r2SCAN meta-GGA run on Ti3In on top of amorphous HfO2 (remark: a learned potential made the glass) finished: vacuum work function of the separated metal slab = 3.527 eV, ideal work of separation with unrelaxed surfaces = 2.952 J/m^2